DFT results

rhombohedral Ga2O3(0001) covered by Li2O(111) by r²SCAN+rVV10 → work of separation 1.65 J/m², shortest distance across 1.89 Å, interface dipole -1.89 eV
RbLuS2(10-14) covered by Au(110), fit 2 by r²SCAN+rVV10 (remark: this method failed a lab check: work of separation) → work of separation 1.06 J/m²
Gd2O3(110) covered by TlBr(110) by r²SCAN+rVV10 → work of separation 1.01 J/m², shortest distance across 2.59 Å, interface dipole 1.46 eV
Ag(001)–MgF2(110) interface by r²SCAN+rVV10 (remark: this method failed a lab check: a work of adhesion's change between two substrates) → work of separation 0.52 J/m², work of adhesion (at most twice the metal's surface energy) 0.52 J/m², contact angle 127 degrees
ThOTe(001) covered by BaSnO3(100), fit 2 by r²SCAN+rVV10 → work of separation 0.391 J/m², shortest distance across 3.26 Å, interface dipole 0.386 eV
Cmce Ga(001) on P63mc GaN(11-20) by r²SCAN+rVV10 (remark: this method failed a lab check: work of separation) → work of separation 1.46 J/m²
P-3m1 MgBe2N2(0001) on Cm InGa3N4(010) [wurtzite (11-20)] by r²SCAN+rVV10 → work of separation 1.77 J/m², shortest distance across 1.65 Å, interface dipole -0.74 eV
Cu3PSe4(010) covered by Cu2HgSiSe4(010) by r²SCAN+rVV10 → work of separation 0.711 J/m², shortest distance across 2.37 Å, interface dipole -0.0961 eV
4H SiC(10-10) covered by CaSnF6(01-12) by r²SCAN+rVV10 → work of separation 2.19 J/m², shortest distance across 1.63 Å, interface dipole 0.658 eV
Pt(111) on Sb2O3(100) (valentinite structure) by r²SCAN+rVV10 (remark: this method failed a lab check: a work of adhesion's change between two substrates) → work of separation 0.99 J/m², work of adhesion (at most twice the metal's surface energy) 0.99 J/m², contact angle 122 degrees
B6O(01-12) covered by WO3(001) by r²SCAN+rVV10 → work of separation 1.53 J/m², shortest distance across 1.40 Å, interface dipole 0.45 eV
KPrO2(0001) covered by MoO3(100), fit 2 by r²SCAN+rVV10 → work of separation 0.723 J/m², shortest distance across 2.66 Å, interface dipole 5.05 eV
PbSe(110) covered by Nb3Pt(110) by r²SCAN+rVV10 (remark: this method failed a lab check: work of separation) → work of separation 2.56 J/m²
Pnma SrY2O4(001) on Fd-3m Ge(111) by r²SCAN+rVV10 → work of separation 1.34 J/m², shortest distance across 1.85 Å, interface dipole -1.39 eV
Sn(100) on Sr-ended SrZrO3(010) (orthorhombic perovskite structure) by r²SCAN+rVV10 (remark: this method failed a lab check: a work of adhesion's change between two substrates) → work of separation 0.64 J/m², work of adhesion (at most twice the metal's surface energy) 0.64 J/m², contact angle 85 degrees
MgTe(10-10) covered by SnSe2(0001) by r²SCAN+rVV10 → work of separation 0.213 J/m², shortest distance across 2.80 Å, interface dipole -0.312 eV
GaSb(110) covered by AlF3(11-20) by r²SCAN+rVV10 → work of separation 0.48 J/m², shortest distance across 1.99 Å, interface dipole 1.82 eV
Fe(110)–PbO(001) interface by r²SCAN+rVV10 (remark: this method failed a lab check: a work of adhesion's change between two substrates) → work of separation 1.00 J/m², work of adhesion (at most twice the metal's surface energy) 1.00 J/m², contact angle 130 degrees
Ia-3 Sc2O3(100) on I4/mmm CaO2(001) by r²SCAN+rVV10 → work of separation 1.28 J/m², shortest distance across 2.07 Å, interface dipole -0.16 eV
AlN(10-10) covered by TiRu(100), fit 2 by r²SCAN+rVV10 (remark: this method failed a lab check: work of separation) → work of separation 2.73 J/m²
I4/mmm NbGa3(101) on C2/c Cu6Sn5(100) by r²SCAN+rVV10 → work of separation 2.33 J/m², shortest distance across 2.45 Å, contact potential -0.00402 eV
two-layer Ti2PSe2 by r²SCAN+rVV10 (remark: this method failed a lab check: work of separation) → work of separation 0.383 J/m²
Ce(111)–LiF(001) interface by r²SCAN+rVV10 (remark: this method failed a lab check: a work of adhesion's change between two substrates) → work of separation 0.44 J/m², work of adhesion (at most twice the metal's surface energy) 0.44 J/m², contact angle 134 degrees
CoAl(100) covered by In(101), fit 3 by r²SCAN+rVV10 → work of separation 3.93 J/m², shortest distance across 2.52 Å, contact potential -0.293 eV